crystal & space group & case & method & result \\
\hline
L12 Ni$_3$Pt & Pm-3m, #221 & shear strain of +2.4% between the [110] and [001] directions & MEAM (force field) & strain energy E$_s$ 2.447 meV/atom; τ$_{shear}$ 2.733 GPa \\
rock-salt YN & - & uniaxially strained by +1.5% along [001], zero transverse strain & DFT-LDA & strain energy E$_s$ 3.462 meV/atom; uniaxial stress (tension positive) 5.137 GPa \\
Ba2MgF6 & I4/mmm & +1.5% shear strain between [001] and [100] & r²SCAN & strain energy E$_s$ 0.425 meV/atom; τ$_{shear}$ 0.624 GPa \\
Mg$_2$SiO$_4$ & P-3m1, #164 & +2.4% uniaxial strain parallel to [11-20] & r²SCAN & strain energy E$_s$ 2.503 meV/atom; uniaxial stress (tension positive) 3.121 GPa \\